r2SCAN+rVV10 predicts that Tl6SeI4 (P4/mnc) has a crystal density of 7.46 g cm⁻³, a signed distance to the hull of all other phases (positive above) of -8 meV per atom and an E_coh of 2.71 eV atom⁻¹. Measurements on it find a density of 7.4 g/cm³ (tetragonal).